DFT results

[r2SCAN+U] KFe2Ge4O11(OH) (C2/m, #12): volume of the unit cell (80 atoms) = 869.6 Å³
[r2SCAN] Zr5MoC2N4 (P-6m2, #187): volume of the unit cell = 144.2 Å³, number of formula units Z = 1
[r2SCAN+SOC] LaPdBi2 (P4/nmm, #129): volume of the unit cell = 220.1 Å³, number of atoms in the cell = 8
[r2SCAN] Mg2HgZnSe4 (P4mm, #99): volume of the unit cell = 179.3 Å³, number of formula units Z = 1
[LDA] Al5P4As (R3m): volume of the unit cell (hexagonal axes) = 613.5 Å³, number of formula units Z = 3
[r2SCAN+rVV10] Mn2AlN3 (Cm): volume of the unit cell = 117.2 Å³, number of formula units Z = 2
[optB88-vdW] TaWIr2 (P4/mmm, #123): volume of the unit cell (Z = 1) = 62.57 Å³
[PBEsol] MgZnTh2N4 (Pmm2): volume of the unit cell = 122.7 Å³, number of atoms in the cell = 8, volume per atom = 15.34 Å³
[PBE] Co2Se3S12 (R3, #146): volume of the unit cell (hexagonal axes, 51 atoms) = 1333 Å³
[PBE] Bi2TiAlO6 (P4/mmm, #123): volume of the unit cell = 117.8 Å³, number of formula units Z = 1
[r2SCAN] BaLaSn (I4/mmm): volume of the unit cell (Z = 4) = 484.9 Å³
[MACE-MPA-0 (machine-learned potential)] Zr2PtNi2 (P4/mbm): volume of the unit cell (10 atoms) = 161.7 Å³
[r2SCAN+rVV10] NiPtS2 (Pmna, #53): volume of the unit cell (8 atoms) = 135.4 Å³, volume per atom = 16.93 Å³
[r2SCAN] La5Ni2Te (I4/mcm, #140): volume of the unit cell = 907.8 Å³, number of atoms in the cell = 32
[r2SCAN] W2Co2CuAl3 (Pmmm, #47): volume of the unit cell = 105.5 Å³, number of formula units Z = 1
[HSE06+D3(BJ)] LiCuHfBr6 (R3, #146): volume of the unit cell (hexagonal axes, Z = 3) = 698.3 Å³
[PBE] InGaO3 (R3m): volume of the unit cell (hexagonal axes, 15 atoms) = 179.7 Å³
[r2SCAN] TmTcF7 (P2_1, #4): volume of the unit cell = 252.7 Å³, number of atoms in the cell = 18
[r2SCAN] Nb2CAs MAX phase: volume of the unit cell = 115.0 Å³, number of formula units Z = 2
[r2SCAN] Ti2FeCoSi (Cm): volume of the unit cell = 1450 Å³, number of formula units Z = 22, volume per atom = 13.18 Å³
[LAK] IrCuAl2 (P6_3mc, #186): volume of the unit cell (Z = 2) = 118.4 Å³
[PBE] RbKCd2F6 (Fm-3m): volume of the unit cell = 714.9 Å³, number of formula units Z = 4, volume per atom = 17.87 Å³
[r2SCAN] LaCu2Ga2 (P4/nmm, #129): volume of the unit cell (10 atoms) = 183.0 Å³
[LDA] TiNiGe2 (Pmn2_1, #31): volume of the unit cell (Z = 2) = 112.7 Å³, volume per atom = 14.09 Å³